Compound  Space group  Method  Conventional cell volume (20 atoms) [Å³]
Ge4Si  C2/m  PET-OMat-S (machine-learned potential)  462.0